DFT results

At the GGA-PBEsol level, MnCu3Fe2Ge6 in C2/m shows a volume of the conventional unit cell (Z = 2) of 344.8 Å³.

At the MACE-MPA-0 (machine-learned potential) level, Ir2AsPO8 in Imm2 shows a cell volume of 248.2 Å³ and a number of formula units Z of 2.

According to r²SCAN+rVV10, RbTl2I3 in I4/mmm has a volume of the unit cell (Z = 2) of 529.4 Å³.

According to r²SCAN+rVV10, RuCoGa2 in P4/mmm has a conventional cell volume of 50.09 Å³ and a number of formula units Z of 1.

According to rev-vdW-DF2, Hg₂SO₄ in P2/c has a volume of the unit cell (14 atoms) of 238.7 Å³.

According to GFN1-xTB (tight binding), AlB4N3P2 in Fmm2 has a volume of the conventional unit cell (Z = 4) of 543.9 Å³ and a volume per atom of 13.60 Å³.

According to LDA, MoCr₄In in F4̄3m has a unit cell volume of 307.3 Å³, a number of formula units Z of 4 and a volume per atom of 12.80 Å³.

According to MS-B86bl, BaSrMg in F-43m has a cell volume V (Z = 4) of 658.4 Å³ and a volume per atom of 54.86 Å³.